Simulation summary

According to r²SCAN+rVV10, hexagonal MoSe2(0001) grown on orthorhombic PdSe2(001) has a work of separation of 0.347 J/m², a shortest distance across of 3.36 Å and an interface dipole of 0.0168 eV. According to r²SCAN+rVV10, C10H16CaCuO10 (P-1) has an electrons per atom (filled shells, Cu 3d) of 9.2, a band centre from the valence band top (filled shells, Cu 3d) of -2.23 eV, an electrons per atom (filled shells, H 1s) of 0.6, a band centre from the valence band top (filled shells, H 1s) of -4.97 eV, an electrons per atom (filled shells, C 2p) of 2.5 and a band centre from the valence band top (filled shells, C 2p) of -5.02 eV. At the DFT-r2SCAN level, Yb2Te4SO14 (P-1) shows a formation energy of -1.8 eV/atom. According to DFT-r2SCAN, TaNi6Al (P4/mmm) has an interband ε2 (3 eV) of 18 and an interband ε2 (5 eV) of 8.3. According to PBEsol+SOC, CeNi2Ge2(100) (I4/mmm, No. 139) (thickness t = 6.1 Å) has a surface energy of 1.7 J/m2. At the r²SCAN+SOC level, the Ga_Al defect (next to 3 Al, 3 Co, 3 Cu and 2 Ir) in IrCo2Cu2Al5 (C2/m, No. 12) (1 of 15 replaced) shows a substitution energy of 0.5 eV. According to DFT-r2SCAN, Y8PtAg2 (C2/m, No. 12) has a formation energy of -0.3 eV/atom. According to DFT-r2SCAN, orthorhombic BeSiN2 (Pna2_1, No. 33) has a mean linear thermal expansion (200 K) of 1.8 ppm/K, a mean linear thermal expansion (300 K) of 3.5 ppm/K, a mean linear thermal expansion (400 K) of 4.8 ppm/K, a mean linear thermal expansion (500 K) of 5.5 ppm/K, a mean linear thermal expansion (700 K) of 6.4 ppm/K and a mean linear thermal expansion (1000 K) of 6.9 ppm/K. At the DFT-r2SCAN level, VFeZn2 (I4/mmm, No. 139) shows a volume of 13 Å³/atom. According to DFT-r2SCAN, Ta2Rh5Ge (Pbam, No. 55) has a colour CIELAB (L*) of 78, a colour CIELAB (a*) of -1, a colour CIELAB (b*) of 0.00 and a colour CIELAB (C*) of 1. At the r²SCAN+rVV10 level, RbUO3I (P21/m) shows an electrons per atom (filled shells, O 2p) of 4.4, a band centre from the valence band top (filled shells, O 2p) of -3.16 eV, an electrons per atom (filled shells, I 5p) of 5.3 and a band centre from the valence band top (filled shells, I 5p) of -1.06 eV. At the r²SCAN with HSE06 band edges level, a Ti5Si3/Si(111) Schottky contact, with Sc segregation (remark: this method failed its lab check) shows an electron barrier of 0.29 eV and a hole barrier of 0.83 eV. At the DFT-r2SCAN level, Ra3Ga2O5F2 (I4/mmm) shows a volume of 16 Å³/atom. At the HSE06 + SOC level, perovskite BaZrS3 (Pnma) shows a undoped conductivity over relaxation time (900 K) of 0.00027 ×10¹⁸ per Ω m s. According to DFT-r2SCAN, TeOF2 (P21) (remark: without LO-TO splitting) has a highest zone-center phonon of 807 cm-1. According to DFT-HSE06, SrYAgSe3 (Cmcm, No. 63) has a calculated smallest direct gap of 2.423 eV. According to DFT-HSE06, (HPOI3)(AsF6) (Pnma, No. 62) has a calculated least direct gap of 3.29 eV. According to vdW-DF-cx, Ta4AlC3 (P63/mmc) (remark: the same as without the splitting, since it is a metal in vdW-DF-cx) has a highest phonon at Γ with LO-TO splitting of 688 cm⁻¹. According to DFT-r2SCAN, ZnSiN2 (P3m1) (at 3 GPa) has a lattice constant a of 3.028 Å, a lattice constant c of 5.197 Å, a density of 4.889 g/cm³, a mean distance to the nearest neighbour of 1.770 Å, a shortest distance from Zn to its first shell of neighbours of 1.935 Å and a longest distance from Zn to its first shell of neighbours of 2.079 Å. At the DFT-r2SCAN level, ErPdAs (Pnma) shows a bulk modulus of 120 GPa. At the DFT-HSE06 level, WMoS4 (Pmma, No. 51) shows a calculated least direct gap of 2.06 eV. Experiment gives Mo0.5W0.5S2 (alloy, P63/mmc) a smallest direct gap of 1.86 eV (300 K, A exciton transition energy, exciton binding not added). According to DFT-r2SCAN, TlMnRhSe3 (Cmcm, No. 63) has a calculated least direct gap of 0.10 eV and a calculated band gap with spin-orbit coupling of 0.06 eV. At the r²SCAN+rVV10 level, Ag2In2SiS6(11-1) (Cc, No. 9) shows a surface energy of 0.5 J/m2. At the DFT-HSE06 level, MgCd3S3Te (P3m1) (on the lattice of MgZn3S3Te) shows a calculated smallest direct gap of 0.901 eV. According to DFT-r2SCAN, Sr2Ag3AlGe4 (P-4m2, No. 115) has a states at the Fermi level of 0.26 per eV per atom. According to DFT-r2SCAN, W4CrCo6Si (R-3m, No. 166) (remark: the magnetic order is undecided) has a largest atomic moment of 0.12 μB, a magnetisation of 0.00 T, a size of the spin polarisation at Fermi level of 1 % and a lead of parallel spins over the best other order of 0.0 meV per magnetic atom. According to DFT-r2SCAN, CeMo6S8 (R-3) has a magnetic moment of 0.0 μB/atom. According to DFT-HSE06, Fr2WBr6 (Fm-3m, No. 225) has a sizes of the largest moments within atomic spheres (W) of 1.35 μB. At the DFT-r2SCAN level, BaMgIrSi (P4/nmm) shows a volume of 27 Å³/atom. According to r²SCAN+rVV10, K2Cd6Sn3 (P-62m, No. 189) has a density of 5.94 g/cm³, an energy above competing phases of 32 meV/atom, a cohesive energy of 1.98 eV/atom and a states at Fermi level of 0.37 per eV per atom. At the DFT-HSE06 level, UAsSe (P4/nmm, No. 129) shows a calculated band gap of 0.0 eV. In experiments on it, the band gap is 0 eV (PbFCl type, metallic, no gap). According to DFT-r2SCAN, Pt6SnBi (P4/mmm) has a reflectance (450 nm) of 61 %, a reflectance (550 nm) of 59 %, a reflectance (633 nm) of 60 % and a reflectance (650 nm) of 60 %.